Simulation summary

[r²SCAN+rVV10] Cs2CrS4 (Pnma): mean Bader atomic volume of cesium = 36.1 Å3, mean Bader atomic volume of chromium = 9.6 Å3, mean Bader atomic volume of sulfur = 33.3 Å3
[r²SCAN+rVV10] SrLaCuTe3 (No. 11): mean Bader atomic volume of strontium = 20.6 Å3, mean Bader atomic volume of lanthanum = 23.1 Å3, mean Bader atomic volume of copper = 16.1 Å3, mean Bader atomic volume of tellurium = 44.9 Å3
[r²SCAN] CaPd12Bi3 (No. 123): mean Bader atomic volume of calcium = 11.4 Å3, mean Bader atomic volume of palladium = 17.3 Å3, mean Bader atomic volume of bismuth = 18.6 Å3
[r²SCAN] Ag3(AsF6)F6 (P-1): mean Bader atomic volume of silver = 14.9 Å3, mean Bader atomic volume of arsenic = 5.0 Å3, mean Bader atomic volume of fluorine = 14.6 Å3
[r²SCAN+rVV10] Ba6SbAs2I3 (C2/m): mean Bader atomic volume of barium = 30.9 Å3, mean Bader atomic volume of antimony = 58.2 Å3, mean Bader atomic volume of arsenic = 48.8 Å3, mean Bader atomic volume of iodine = 56.6 Å3
[r²SCAN] Ba4AgTa3O12 (Im-3m): mean Bader atomic volume of silver = 15.1 Å3, mean Bader atomic volume of barium = 22.4 Å3, mean Bader atomic volume of tantalum = 9.2 Å3, mean Bader atomic volume of oxygen = 13.3 Å3
[r²SCAN] V3SbO9 (No. 9): mean Bader atomic volume of vanadium = 7.8 Å3, mean Bader atomic volume of antimony = 19.5 Å3, mean Bader atomic volume of oxygen = 18.5 Å3
[r²SCAN+rVV10] AgAuTe2S2 (No. 13): mean Bader atomic volume of silver = 21.0 Å3, mean Bader atomic volume of gold = 21.8 Å3, mean Bader atomic volume of tellurium = 28.2 Å3, mean Bader atomic volume of sulfur = 23.4 Å3
[r²SCAN+U] NaCr3O8 (No. 12): mean Bader atomic volume of sodium = 8.7 Å3, mean Bader atomic volume of chromium = 7.3 Å3, mean Bader atomic volume of oxygen = 15.7 Å3
[r²SCAN] Zr3Fe4Si4 (No. 71): mean Bader atomic volume of zirconium = 13.7 Å3, mean Bader atomic volume of iron = 13.0 Å3, mean Bader atomic volume of silicon = 17.3 Å3
[r²SCAN] Pr4Y11S22 (No. 12): mean Bader atomic volume of praseodymium = 19.7 Å3, mean Bader atomic volume of yttrium = 14.6 Å3, mean Bader atomic volume of sulfur = 29.7 Å3
[r²SCAN] TbFeC2 (Amm2): mean Bader atomic volume of terbium = 15.2 Å3, mean Bader atomic volume of iron = 12.4 Å3, mean Bader atomic volume of carbon = 11.2 Å3